DFT results

crystal; symmetry; functional; B/G; P-wave velocity VP [km s⁻¹]; vt [km s⁻¹]; Debye velocity [km s⁻¹]; characteristic Debye temperature Θ [K]; minimum phonon thermal conductivity [W/m·K]
ordered Cs0.5Na0.5C; Pbcm, No. 57; r2SCAN; 2.57; 3.30; 1.67; 1.87; 195; 0.45